In0.375Al0.625P/In0.625Al0.375P on GaAs(001); HSE06 + SOC; ΔEv (first layer relative to the second layer): -0.161 eV; theoretical energy gap of the first layer: 2.141 eV; theoretical energy gap of the second layer: 2.185 eV
PrAsTe (space group Pnma), (111) surface; r2SCAN; γ_surf: 0.69 J m-2
LaCuO2 (01-12) (R-3m)/SrTiO3 (100) (Pm-3m) heterostructure; r²SCAN+rVV10 with HSE06 band edges; ΔEv (film relative to the substrate): 0.71 eV; ΔEc (film relative to the substrate): 1.19 eV
Mg2MoO7Se (space group P21); r2SCAN; ratio of bulk modulus to shear modulus: 1.88; longitudinal wave velocity: 4.98 km/s; transverse sound velocity: 2.78 km/s; mean sound speed: 3.09 km/s; Debye temperature: 383 K; lower limit of lattice thermal conductivity: 1.0 W/(m K)